compound	symmetry	case	method	remark	result
HfNaNbO₆Sr	#216	-	the study of doping limits (r2SCAN, against HSE06's band edges)	-	p-type doping limit relative to the valence band maximum 2.32 eV
Na2TiCl4	Pbam	at 300 K	r2SCAN+U	-	upper cut-off frequency enclosing 50% of the integrated spectral thermal conductivity κ(ω) for 100 nm grains 60 cm⁻¹; upper cut-off frequency enclosing 90% of the integrated spectral thermal conductivity κ(ω) for 100 nm grains 178 cm⁻¹
Ce₂NpS₆Tl₃	#12	-	r2SCAN+rVV10	-	Ce atomic magnetic moment μ(Ce) 1.01 Bohr magnetons; Np atomic magnetic moment μ(Np) 3.59 Bohr magnetons
BaPdS₂	#63	valence-band holes	r2SCAN + spin-orbit coupling	The undoped crystal's own electrons and holes change the coefficient by 10 μV/K or more up to 10¹⁸ per cm³ at 300 K, up to 10¹⁹ at 600 K and up to 10²⁰ at 900 K, and the second set's often at heavier doping and lower temperature too. Those values, of which some even have their sign reversed, hang on the gap, and on giving electrons and holes the same relaxation time. r2SCAN usually makes a gap too narrow. HSE06 gives these bands a gap of 1.19 eV	(PF/τ)_max (300 K) 16 ×10¹⁰ W/(m K² s); (PF/τ)_max (600 K) 29 ×10¹⁰ W/(m K² s); (PF/τ)_max (900 K) 34 ×10¹⁰ W/(m K² s)
Al₃CuSc₂	#166	-	r²SCAN	-	450 nm reflectance 47 %; 550 nm reflectance 52 %; 633 nm reflectance 54 %; 650 nm reflectance 56 %
Bi₂Pb₃Se₆	#166	-	G₀W₀@r2SCAN	-	calculated G₀W₀ gap 0.83 eV
CrNbO₆Ta	#102	-	PBEsol+U	-	high-frequency relative permittivity 6.80; ε_ion 20.3; optical refractive index 2.61; birefringence Δn 0.181; normal-incidence reflectance below the band gap 0.199; electronic polarizability α_e 15.8 Å³ per formula unit
AlCuI₄	#82	-	GGA-PBEsol	-	lattice parameter a 6.147 Å; c lattice constant 11.31 Å; density 4.651 g/cm³; average nearest-neighbour interatomic distance 2.565 Å
In0.25Al0.0625Ga0.6875Sb/GaSb on GaSb(001)	-	-	HSE06 + spin-orbit coupling	-	ΔE_c (GaSb relative to In₀.₂₅Al₀.₀₆₂₅Ga₀.₆₈₇₅Sb) 0.044 eV; ΔE_v (In₀.₂₅Al₀.₀₆₂₅Ga₀.₆₈₇₅Sb relative to GaSb) 0.061 eV; calculated E_g(In₀.₂₅Al₀.₀₆₂₅Ga₀.₆₈₇₅Sb) 0.484 eV; calculated E_g(GaSb) 0.589 eV
Ba₂H₆Zn	#225	-	HSE	-	calculated bandgap energy 2.77 eV
S₄Sc₂Sr	#62	-	r2SCAN+rVV10	-	modulus of rigidity 44 GPa; Young modulus 112 GPa
BaGa₂Mg₄	#65	-	r²SCAN	-	unscreened plasma energy of the conduction electrons 4.93 eV; smallest principal value of unscreened ħω_p 4.73 eV; first (lowest) plasmon energy 11.03 eV; negative of the ratio of the real to the imaginary part of the permittivity at 633 nm 0.37; solar-weighted absorptance of an optically thick sample 35 %; daylight transmittance of a 10 nm film 24 %
ordered InP₀.₈Sb₀.₂	#160	-	PET-OMat-S (machine-learned potential)	-	lowest zone-centre optic mode frequency (negative when imaginary) 30.34 cm⁻¹; average lattice thermal conductivity at 300 K 8.142 W/(m K); κ_lat ⊥ c at 300 K 9.877 W/(m K); phonon thermal conductivity along the c-axis at 300 K 4.672 W/(m K); average lattice thermal conductivity of the isotopically pure crystal at 300 K 8.168 W/(m K)
Au₂BaS₂	#141	at a temperature of 300 K	r2SCAN+rVV10	-	a-axis lattice thermal conductivity 1.8 W/(m K); lattice thermal conductivity κ_l in the b direction 1.8 W/(m K); lattice thermal conductivity κ_l in the c direction 0.97 W/(m K)
Cd7S3SeTe3	R3m	-	HSE	-	calculated widest band gap in the vicinity of the Fermi level 0.738 eV; calculated energy of the lowest unoccupied state relative to the highest occupied state 0.738 eV
Rb2NaBiSe4	I-42m	(110) surface, slab: large	the study of adsorption in HSE06 (starting from r2SCAN+rVV10's structures)	-	energy of hydrogen adsorption with the Heyd–Scuseria–Ernzerhof (HSE06) functional 0.04 eV